Simulation summary

Formula  Space group  Theory  Result
Ca₂Ni₅Sb₃  #36  DFT (r2SCAN)  unit cell volume (Z = 4) 716.0 Å³; volume per atom 17.90 Å³
FeGa₂O₄  #74  r2SCAN+rVV10  unit cell volume (28 atoms) 288.7 Å³
RhCo₇  #69  DFT (PBEsol)  volume of the conventional unit cell 352.3 Å³; number of formula units Z 4; volume per atom 11.01 Å³
TaNbN2  P-6m2  PET-OMat-S (machine-learned potential)  unit cell volume (4 atoms) 44.10 Å³; volume per atom 11.02 Å³
Hf₂CoGe₂  #12  DFT (r2SCAN)  volume of the unit cell 326.0 Å³; number of formula units Z 4
Sn₂Ge₅Si  #160  HSE03  unit-cell volume (hexagonal axes, 24 atoms) 613.9 Å³; volume per atom 25.58 Å³
VFe7B4  Cmm2  PET-OMat-S (machine-learned potential)  volume of the unit cell (Z = 2) 219.6 Å³
MgZrNi₄  #216  AM05  cell volume V 310.8 Å³; number of formula units Z 4
Li2TaNbO6  R3  DFT (PBE)  cell volume V (hexagonal axes) 325.5 Å³; number of formula units Z 3
CdPbTe₂  #160  r2SCAN+rVV10  volume of the unit cell (hexagonal axes, Z = 6) 954.2 Å³
Ag₂O₃  #43  MACE-MPA-0 (machine-learned potential)  unit cell volume 536.6 Å³; number of atoms in the cell 40; volume per atom 13.42 Å³
SrPtZn₂  #166  DFT (r2SCAN)  cell volume V (hexagonal axes, 12 atoms) 263.8 Å³; volume per atom 21.98 Å³
Zr₂Ag  #139  PET-MAD-S 1.6 (machine-learned potential)  conventional cell volume 128.4 Å³; number of atoms in the cell 6
Bi2Si2O7  P-1  DFT (r2SCAN)  volume of the unit cell (Z = 1) 148.9 Å³
PbPtF₆  #166  hybrid DFT (HSE06)  unit cell volume (hexagonal axes, 24 atoms) 335.2 Å³
Ta₃N₄  #11  DFT (PBE)  unit-cell volume 146.2 Å³; number of atoms in the cell 14; volume per atom 10.44 Å³
molybdenite (MoS₂)  #194  rev-vdW-DF2  unit-cell volume 108.4 Å³; number of formula units Z 2; volume per atom 18.06 Å³
Ag₃NbSe₄  #215  PET-OMAD-S (machine-learned potential)  conventional cell volume 225.8 Å³; number of atoms in the cell 8
Pd₂Ni₃  #12  MACE-MPA-0 (machine-learned potential)  unit-cell volume (Z = 2) 128.4 Å³
Ti3In2Al  P4/mmm  AM05  unit cell volume (Z = 1) 105.2 Å³
Sc₂GaAlO₆  #146  DFT (PBEsol)  cell volume V (hexagonal axes) 309.8 Å³; number of atoms in the cell 30
MgZn₂Se₃  #9  r2SCAN+rVV10  cell volume (Z = 4) 566.4 Å³; volume per atom 23.60 Å³
K₂N₃I  #127  hybrid DFT (HSE06)  unit-cell volume 293.4 Å³; number of atoms in the cell 12
YCo₂As₂  #139  PET-OMat-S (machine-learned potential)  unit cell volume 159.2 Å³; number of atoms in the cell 10; volume per atom 15.92 Å³
Y₆NbSe₁₂  #148  DFT (PBEsol)  cell volume V (hexagonal axes, Z = 3) 1465 Å³; volume per atom 25.70 Å³
TlNiO3  Pnma  PBE+U  conventional cell volume (Z = 4) 225.8 Å³
Ti₃NbC₄  #166  DFT (r2SCAN)  volume of the conventional unit cell (hexagonal axes, 24 atoms) 250.3 Å³
CuSe  #12  OFR2  unit cell volume (8 atoms) 138.9 Å³; volume per atom 17.36 Å³
IrGe₄  #152  PET-OMat-S (machine-learned potential)  unit cell volume 270.0 Å³; number of atoms in the cell 15
MgZnO₂  #156  rigid-ion Morse (force field)  volume of the conventional unit cell 47.38 Å³; number of formula units Z 1
Ra₂CdWO₆  #164  r2SCANh  volume of the conventional unit cell 175.3 Å³; number of atoms in the cell 10
Rb₂OsF₆  #225  r2SCAN+D3(BJ)-ATM  unit cell volume 621.6 Å³; number of formula units Z 4